According to MS-B86bl, Al2MoNb3B2 in P3m1 has a unit cell volume (8 atoms) of 119.0 Å³.

At the PBEsol level, HgMg2STe2 in Imm2 shows a cell volume (12 atoms) of 360.7 Å³.

According to WC, TiWC2 in P-6m2 has a unit-cell volume (8 atoms) of 83.41 Å³.

At the PET-OMat-S (machine-learned potential) level, ordered InAs0.2Sb0.8 in R3m shows a cell volume V (hexagonal axes, 30 atoms) of 1054 Å³ and a volume per atom of 35.15 Å³.

At the r2SCAN+rVV10 level, Sn3O2 in Cmme shows a unit cell volume (20 atoms) of 375.4 Å³.

At the PBE level, Tb2Fe3GaSn4 in Cmc21 shows a cell volume V of 807.6 Å³ and a number of formula units Z of 4.

According to r2SCAN, InAl3P3As in Pmm2 has a volume of the conventional unit cell (8 atoms) of 178.6 Å³ and a volume per atom of 22.32 Å³.

At the GAM level, TiHfSi in P-62m shows a volume of the conventional unit cell (Z = 3) of 146.7 Å³ and a volume per atom of 16.30 Å³.

At the r2SCAN level, RuTaSi in Cmcm shows a cell volume V (12 atoms) of 176.7 Å³.

According to LDA, ordered Ta0.5Nb0.5N in Imm2 has a volume of the unit cell of 84.06 Å³, a number of atoms in the cell of 8 and a volume per atom of 10.51 Å³.

At the r2SCAN level, AgCsF5 in C2/m shows a volume of the conventional unit cell of 250.1 Å³ and a number of atoms in the cell of 14.

At the r2SCAN+rVV10 level, SnPb5Br12 in C2/m shows a unit cell volume (36 atoms) of 1256 Å³ and a volume per atom of 34.89 Å³.

At the MACE-MPA-0 (machine-learned potential) level, Tl2Sc3Mg3 in Amm2 shows a cell volume of 372.9 Å³ and a number of atoms in the cell of 16.

According to vdW-DF3-opt2, KRbCdSnCl6 in R3 has a cell volume V (hexagonal axes) of 879.8 Å³ and a number of formula units Z of 3.

At the PBEsol level, Rh3NbTi2 in P4/mmm shows a unit cell volume (6 atoms) of 88.34 Å³.

At the r2SCAN level, Nb4Fe2O13 in C2/m shows a volume of the unit cell (Z = 2) of 503.1 Å³.

According to r2SCAN, La2Ba3Si3 in P63/mcm has a cell volume (16 atoms) of 557.1 Å³ and a volume per atom of 34.82 Å³.

At the PET-MAD-S 1.6 (machine-learned potential) level, ordered Sc0.75Al0.25N in C2/m shows a unit-cell volume (32 atoms) of 338.8 Å³.

At the r2SCAN level, In2Hf6N in Fm-3m shows a volume of the conventional unit cell of 701.3 Å³, a number of atoms in the cell of 36 and a volume per atom of 19.48 Å³.

According to r2SCAN+rVV10, WAlO5 in P-1 has a unit cell volume (70 atoms) of 730.8 Å³.

According to HSE06, AlLa2O3N in I4mm has a cell volume V of 179.8 Å³ and a number of formula units Z of 2.

According to r2SCAN+U, PuLaCs2O6 in Fm-3m has a cell volume V (Z = 4) of 713.2 Å³ and a volume per atom of 17.83 Å³.

At the r2SCAN level, GaNb2Ti in P4/mmm shows a unit-cell volume of 67.09 Å³ and a number of atoms in the cell of 4.

According to PET-OMAD-S (machine-learned potential), Ti2N in R-3m has a volume of the unit cell (hexagonal axes, Z = 3) of 109.1 Å³.

At the BEEF-vdW level, SrCu in Cmcm shows a cell volume V (8 atoms) of 235.1 Å³ and a volume per atom of 29.39 Å³.

At the r2SCAN level, Hg2CsBr5 in P21/m shows a conventional cell volume of 586.9 Å³ and a number of atoms in the cell of 16.

According to r2SCAN+rVV10, CuSeS3 in P21 has a unit cell volume of 1677 Å³ and a number of atoms in the cell of 80.

According to r2SCAN, Cu3TlK2F12 in C2/m has a unit-cell volume of 531.7 Å³ and a number of atoms in the cell of 36.

According to r2SCAN+SOC, AlLu in Pm-3m has a cell volume of 42.40 Å³ and a number of atoms in the cell of 2.

At the B3LYP level, orthorhombic CaCl2 in Pnnm shows a volume of the unit cell (Z = 2) of 178.0 Å³.

According to AM05, lillianite Bi2Pb3S6 has a cell volume of 1126 Å³ and a number of formula units Z of 4.

At the r2SCAN level, YSeF in P63mc shows a volume of the conventional unit cell (Z = 2) of 125.6 Å³.